At the r²SCAN level, ordered TiIn0.2Al0.8 (P4/mmm) shows a nearest neighbours (Ti–Al) of 2.80 Å and a nearest neighbours (In–In) of 2.85 Å.
At the r²SCAN level, GaAl(PO4)2 (C2) (remark: signs depend on the cell's orientation) shows a piezoelectric strain coefficient (d34) of 0.6 pC/N and a piezoelectric strain coefficient (d36) of -4.2 pC/N.
According to r2SCAN+rVV10 with HSE06 band edges, a film of cubic Mg3NF3 (100) on zinc-blende ZnTe (110) has a valence offset (film less substrate) of -2.21 eV and a conduction offset (film less substrate) of 1.24 eV.
At the r²SCAN level, Ba3Hg3Sb4 (I-43d) shows a net magnetic moment of 0.00 μB/atom.
At the r2SCAN+rVV10 with HSE06 band edges level, a monoclinic ZrTe3 (001)/tetragonal MgF2 (100) stack (remark: this method failed a lab check: a barrier's change between two metals on one substrate) shows an electron barrier of 3.26 eV and a hole barrier of 6.38 eV.
According to HSE, P on Ge's site next to Sn on Ge's site in diamond-cubic Ge (Fd-3m) has a binding energy (positive if they attract) (P_Ge(+1) + Sn_Ge(0) → P_Ge–Sn_Ge(+1)) of 0.16 eV.
According to r2SCAN+U, TiV2O4(OH)2 (P21/c) has a density of 3.77 g/cm³.
At the r2SCAN and r2SCAN+rVV10 level, In2TeS2 (I41md) shows a refractive indices for light polarised (across c) of 2.372 and a refractive indices for light polarised (along c) of 2.311.
At the r2SCAN+rVV10 level, Na2PaSnSe4 (P2/m) shows a volume of 26.4 Å³/atom.
According to GGA-PBEsol, CrFe2ZnN (P4/mmm) has a density of states within about 0.2 eV of the Fermi level of 0.921 states/eV per atom, a spin polarisation near the Fermi level of 3.32 %, a shear modulus (Hill average) of 130.9 GPa, a Young's modulus (Hill average) of 324.1 GPa, an elastic constant C13 of 113.1 GPa and an elastic constant C33 of 529.8 GPa.
According to Boltzmann equation in PET-MAD, on a structure that the potential relaxed and DFT didn't, with Ag's mass set to 6.9, AgCu2TaSe4 (P-42m) (temperature: 300, mass of: Ag, mass: 6.9) has a share of the lattice thermal conductivity that is tunnelling between modes at 300 K by the Boltzmann equation in a learned potential, with one element's mass changed of 2.01 %, a share of the heat-carrying phonons' scattering that is by four-phonon collisions at 300 K by the Boltzmann equation in a learned potential, with one element's mass changed of 30.9 %, a free path beyond which half of the heat is carried at 300 K by the Boltzmann equation in a learned potential, with one element's mass changed of 83.4 nm, a lattice thermal conductivity along a at 300 K by the Boltzmann equation in a learned potential, with one element's mass changed of 4.00 W/(m K), a lattice thermal conductivity along b at 300 K by the Boltzmann equation in a learned potential, with one element's mass changed of 4.00 W/(m K) and a lattice thermal conductivity along c at 300 K by the Boltzmann equation in a learned potential, with one element's mass changed of 2.50 W/(m K).
According to r²SCAN, Sr2Pt3Cu (R-3m) has a mean Bader charge (Sr) of 1.34 e, a mean Bader charge (Pt) of -0.90 e and a mean Bader charge (Cu) of 0.02 e.